DFT results

* Sc4GeSe3 (I4/mmm): r2SCAN wavenumber shift per unit pressure of the highest-lying mode 4.1 cm-1/GPa, Grüneisen parameter of the highest-frequency mode 1.36, smallest Gruneisen parameter of phonon modes at 50 cm-1 and above -0.1, B 85 GPa
* SrYCuSe2S (Cmcm): r2SCAN wavenumber shift per unit pressure of the highest-lying mode 7.0 cm-1/GPa, Grüneisen parameter of the highest-frequency mode 1.38, smallest Gruneisen parameter of phonon modes at 50 cm-1 and above 0.79, B 57 GPa
* orthorhombic dysprosium orthoaluminate: r2SCAN wavenumber shift per unit pressure of the highest-lying mode 5.5 cm-1/GPa, Grüneisen parameter of the highest-frequency mode 1.58, smallest Gruneisen parameter of phonon modes at 50 cm-1 and above -0.13, B 212 GPa
* C11b Zr2Pd: r2SCAN wavenumber shift per unit pressure of the highest-lying mode 3.0 cm-1/GPa, Grüneisen parameter of the highest-frequency mode 1.70, smallest Gruneisen parameter of phonon modes at 50 cm-1 and above 1.4, B 129 GPa